We ran DFT (r2SCAN) on AlGe2Si3Zr3 (Cmcm) and found that its volume of the unit cell is 627.1 Å³ and its number of formula units Z is 4.
When TlAlW2O8 (P-3m1) is calculated with r²SCAN+rVV10, the volume of the unit cell (Z = 1) is 193.4 Å³.
When 3R-Se2W (R3m) is calculated with DFT (LDA), the volume of the unit cell (hexagonal axes) is 175.6 Å³, the number of atoms in the cell is 9 and the volume per atom is 19.51 Å³.
When NaGdTiO4 (P4/nmm) is calculated with DFT (r2SCAN), the volume of the unit cell is 175.6 Å³ and the number of atoms in the cell is 14.